Simulation summary

DFT-r2SCAN predicts that LuTa₃O₉ (Pnma) has a Cv(50 K) of 39 J/(mol K), a Cv(100 K) of 99 J/(mol K), a Cv(200 K) of 190 J/(mol K), a Cv(298 K) of 242 J/(mol K), a Cv(600 K) of 298 J/(mol K) and a Cv(1000 K) of 313 J/(mol K).
DFT-r2SCAN predicts that Sr₃Al₂MoO₉ (P3̄m1) has a Cv(50 K) of 38 J/(mol K), a Cv(100 K) of 114 J/(mol K), a Cv(200 K) of 225 J/(mol K), a Cv(298 K) of 284 J/(mol K), a Cv(600 K) of 346 J/(mol K) and a Cv(1000 K) of 363 J/(mol K).
DFT-r2SCAN gives SrTiSi₂O₇ (Cmcm) a Cv(50 K) of 30 J/(mol K), a Cv(100 K) of 78 J/(mol K), a Cv(200 K) of 145 J/(mol K), a Cv(298 K) of 185 J/(mol K), a Cv(600 K) of 240 J/(mol K) and a Cv(1000 K) of 261 J/(mol K).
DFT-r2SCAN gives BaAg₂ (P6/mmm) a Cv(50 K) of 49.5 J/(mol K), a Cv(100 K) of 66.6 J/(mol K), a Cv(200 K) of 72.6 J/(mol K), a Cv(298 K) of 73.8 J/(mol K), a Cv(600 K) of 74.7 J/(mol K) and a Cv(1000 K) of 74.7 J/(mol K).